Calculated properties

When Cl2 Pb4 Se3 (space group P-3m1) is calculated with r²SCAN+rVV10, the hole effective mass in the heaviest direction is 5.00 m_e, the VB1–VB2 splitting at the VBM is 0.68 eV, the minimum energy separation to the next conduction band for states near the CBM is 0.67 eV, the minimum energy spacing between the highest and second-highest valence bands near the band edge is 0.46 eV and the average in-plane electron effective mass is 0.19 m_e.
We ran r2SCAN on Lu1 O6 Ra2 Sb1 (space group Fm-3m) and found that its hole effective mass in the heaviest direction is 2.89 m_e, its VB1–VB2 splitting at the VBM is 0.00 eV, its minimum energy separation to the next conduction band for states near the CBM is 1.89 eV and its minimum energy spacing between the highest and second-highest valence bands near the band edge is 0.00 eV.
When Cd1 Cu2 O2 (space group C222) is calculated with r2SCAN, the hole effective mass in the heaviest direction is 2.53 m_e and the VB1–VB2 splitting at the VBM is 0.96 eV.
We ran r2SCAN on Be2 N2 Sr1 (space group I4/mcm) and found that its hole effective mass in the heaviest direction is 13.17 m_e, its VB1–VB2 splitting at the VBM is 0.48 eV, its minimum energy separation to the next conduction band for states near the CBM is 1.13 eV, its minimum energy spacing between the highest and second-highest valence bands near the band edge is 0.10 eV, its abs(E_c↑ − E_c↓) is 0.00 eV and its energy separation between the VBM and the opposite-spin valence band edge is 0.00 eV.